Formula  Symmetry  experiment  Method  Result
Ti2CrMnIr2Al2  P-4m2  -  DFT-r2SCAN  shear modulus 130 GPa; elastic modulus (E) 321 GPa; Poisson's ratio 0.24; density 9.61 g/cm^3; modulus of hydrostatic compression 202 GPa; universal elastic anisotropy index 0.13
calcium selenite  R3c  -  DFT-r2SCAN  shear modulus 34 GPa; elastic modulus (E) 89 GPa
La2CuIn  Fm-3m  -  DFT-PBEsol  shear modulus 11 GPa; elastic modulus (E) 32 GPa
Sr2ZnO3  C2/c  -  DFT-r2SCAN  shear modulus 46.1 GPa; elastic modulus (E) 118 GPa; Poisson's ratio 0.28; density 5.30 g/cm^3; modulus of hydrostatic compression 84.7 GPa; universal elastic anisotropy index 0.99
Ca4Cu4Si3  Cmcm  -  DFT-r2SCAN  shear modulus 34.1 GPa; elastic modulus (E) 87.3 GPa; Poisson's ratio 0.28; density 3.83 g/cm^3; modulus of hydrostatic compression 65.9 GPa; universal elastic anisotropy index 0.67
ScZnGaGe  Pmmm  -  DFT-r2SCAN  shear modulus 34.7 GPa; elastic modulus (E) 91.7 GPa
Mg2Pd5  C2/c  -  DFT-r2SCAN  shear modulus 45.0 GPa; elastic modulus (E) 121 GPa; Poisson's ratio 0.35; density 9.00 g/cm^3; modulus of hydrostatic compression 134 GPa; universal elastic anisotropy index 0.74
Cs2SrSiS4  P21/c  -  DFT-r2SCAN  shear modulus 12 GPa; elastic modulus (E) 31 GPa
Ba2YS3  C2/m  -  r2SCAN+rVV10  shear modulus 35.7 GPa; elastic modulus (E) 89.6 GPa; Poisson's ratio 0.26; density 4.59 g/cm^3; modulus of hydrostatic compression 61.2 GPa; universal elastic anisotropy index 1.2
Co6Ga5Al  Cmmm  -  DFT-r2SCAN  shear modulus 95.5 GPa; elastic modulus (E) 244 GPa; Poisson's ratio 0.28; density 8.71 g/cm^3; modulus of hydrostatic compression 183 GPa; universal elastic anisotropy index 0.85
Hf3Si2  P4/mbm  -  DFT-r2SCAN  shear modulus 105 GPa; elastic modulus (E) 256 GPa
Y5SiSe4  I4/m  -  DFT-r2SCAN  shear modulus 47.5 GPa; elastic modulus (E) 119 GPa; Poisson's ratio 0.25; density 5.40 g/cm^3; modulus of hydrostatic compression 78.7 GPa; universal elastic anisotropy index 1.0
NbW3S8  Pmm2  -  r2SCAN+rVV10  shear modulus 39.2 GPa; elastic modulus (E) 96.8 GPa; Poisson's ratio 0.23; density 6.78 g/cm^3; modulus of hydrostatic compression 44.5 GPa; universal elastic anisotropy index 6.4
Sc4BiSb2As  P2/m  -  DFT-r2SCAN  shear modulus 43.0 GPa; elastic modulus (E) 108 GPa; Poisson's ratio 0.25; density 5.97 g/cm^3; modulus of hydrostatic compression 72.9 GPa; universal elastic anisotropy index 0.73
K3BS3  P21/c  -  r2SCAN+rVV10  shear modulus 9.6 GPa; elastic modulus (E) 24.9 GPa; Poisson's ratio 0.30; density 2.10 g/cm^3; modulus of hydrostatic compression 18.8 GPa; universal elastic anisotropy index 1.5
CuMnNbS4  Imma  -  DFT-r2SCAN  shear modulus 31.9 GPa; elastic modulus (E) 84.7 GPa; Poisson's ratio 0.33; density 4.37 g/cm^3; modulus of hydrostatic compression 79.9 GPa; universal elastic anisotropy index 0.61
LaCo6Si6  P6/mmm  -  DFT-r2SCAN  shear modulus 107 GPa; elastic modulus (E) 269 GPa; Poisson's ratio 0.26; density 6.71 g/cm^3; modulus of hydrostatic compression 182 GPa; universal elastic anisotropy index 0.46
rock-salt strontium oxide  Fm-3m  shear modulus = 58.7 GPa (300 K, Hill average of single-crystal elastic constants), Young's modulus = 142.3 GPa (300 K, Hill average of single-crystal elastic constants)  r2SCAN+rVV10  shear modulus 61 GPa; elastic modulus (E) 152 GPa
Li2Sb  P-62c  density = 3.79 g/cm³ (Mg2Ga type, directly measured density)  DFT-r2SCAN  shear modulus 24.9 GPa; elastic modulus (E) 59.4 GPa; Poisson's ratio 0.19; density 3.80 g/cm^3; modulus of hydrostatic compression 32.1 GPa; universal elastic anisotropy index 0.93
Ti2GaSi3  Amm2  -  DFT-r2SCAN  shear modulus 108 GPa; elastic modulus (E) 256 GPa; Poisson's ratio 0.18; density 4.75 g/cm^3; modulus of hydrostatic compression 131 GPa; universal elastic anisotropy index 0.28
GaAl5  Cmmm  -  DFT-r2SCAN  shear modulus 30.1 GPa; elastic modulus (E) 81.0 GPa; Poisson's ratio 0.34; density 3.53 g/cm^3; modulus of hydrostatic compression 86.9 GPa; universal elastic anisotropy index 0.10
Ba2YGaS5  P-1  -  r2SCAN+rVV10  shear modulus 25.2 GPa; elastic modulus (E) 63.2 GPa; Poisson's ratio 0.26; density 4.20 g/cm^3; modulus of hydrostatic compression 42.7 GPa; universal elastic anisotropy index 0.27
Zr3NbN4  Cmmm  -  DFT-r2SCAN  shear modulus 160 GPa; elastic modulus (E) 402 GPa
Ni4CdGa3Pb  P4/nmm  -  DFT-PBEsol  shear modulus 33 GPa; elastic modulus (E) 90 GPa